Calculated properties

orthorhombic CoNi5Pt2 in Cmmm, #65 was studied in PBEsol, where its unit cell volume (Z = 2) equals 186.5 Å³ and its volume per atom equals 11.66 Å³.

orthorhombic magnesium orthogermanate in Imma, #74 was studied in MACE-MPA-0 (machine-learned potential), where its volume of the conventional unit cell (Z = 8) equals 598.2 Å³.

La2Cu3Ge in Pmm2 was studied in OFR2, where its unit-cell volume equals 125.7 Å³, its number of atoms in the cell equals 6 and its volume per atom equals 20.96 Å³.

γ-copper iodide was studied in PBE0, where its volume of the unit cell (Z = 4) equals 225.8 Å³.

orthorhombic BaLu2Te4 in Pnma, #62 was studied in r2SCAN, where its unit cell volume (Z = 4) equals 967.4 Å³ and its volume per atom equals 34.55 Å³.

Within r²SCAN+rVV10, orthorhombic neptunium trichloride in Cmcm, #63 is found to have a unit cell volume (16 atoms) of 396.8 Å³.

Within vdW-DF, hexagonal SeTeZr in P-6m2, #187 is found to have a cell volume V (6 atoms) of 190.2 Å³.

Within r2SCAN, Sc3MoN4 in P2/c is found to have a unit cell volume (Z = 2) of 174.4 Å³.

Within PET-MAD-S 1.6+D3(BJ) (machine-learned potential), rhombohedral Mg4SeTe3 in R3m, #160 is found to have a volume of the unit cell (hexagonal axes, 24 atoms) of 747.8 Å³ and a volume per atom of 31.16 Å³.

Within rev-vdW-DF2, trigonal SeTe3W2 in P3m1, #156 is found to have a unit cell volume of 145.9 Å³ and a number of formula units Z of 1.

Within TM, orthorhombic AsGa4NP2 in Pmm2, #25 is found to have a volume of the conventional unit cell (8 atoms) of 145.3 Å³.

Within PBEsol, monoclinic La6P2SSe3 in C2, #5 is found to have a cell volume V of 638.5 Å³ and a number of formula units Z of 2.

monoclinic Ge5NbSiTi2 in C2, #5 was studied in HSE06, where its unit-cell volume equals 277.7 Å³ and its number of formula units Z equals 2.

Ta4SeS11 in Pm was studied in r²SCAN+D3(BJ), where its unit cell volume equals 301.9 Å³ and its number of formula units Z equals 1.

orthorhombic ScSe2 in Pnma, #62 was studied in r2SCAN, where its unit-cell volume equals 605.3 Å³ and its number of atoms in the cell equals 24.

Within MACE-MPA-0 (machine-learned potential), orthorhombic CdMgO2 in Pmmn, #59 is found to have a unit cell volume of 93.54 Å³ and a number of formula units Z of 2.

rhombohedral Fe4MgO8Zn in R3m, #160 was studied in r²SCAN+U, where its conventional cell volume (hexagonal axes, 42 atoms) equals 446.5 Å³.

Within SevenNet-0+D3(BJ) (machine-learned potential), Ca2In4S5O3 in Cm is found to have a volume of the conventional unit cell (Z = 2) of 540.0 Å³ and a volume per atom of 19.29 Å³.

orthorhombic Ag6Au2Bi in Immm, #71 was studied in PET-OMAD-S (machine-learned potential), where its unit cell volume equals 325.3 Å³, its number of formula units Z equals 2 and its volume per atom equals 18.07 Å³.

rhombohedral calcium cyanamide in R-3m, #166 was studied in r²SCAN+rVV10, where its conventional cell volume (hexagonal axes, Z = 3) equals 171.6 Å³.

rhombohedral MgS2Sc in R-3m, #166 was studied in r2SCAN, where its unit cell volume (hexagonal axes, Z = 3) equals 212.2 Å³.

Within r2SCAN, monoclinic Ca5Li8MgN12Si4 in P2/m, #10 is found to have a conventional cell volume of 327.6 Å³ and a number of formula units Z of 1.

Within PBEsol, LiTl2GaF6 in P-3m1 is found to have a unit cell volume (10 atoms) of 151.0 Å³.

Within r²SCAN-L, orthorhombic BiSbSe5Sn2 in Cmc21, #36 is found to have a volume of the conventional unit cell (36 atoms) of 1097 Å³ and a volume per atom of 30.48 Å³.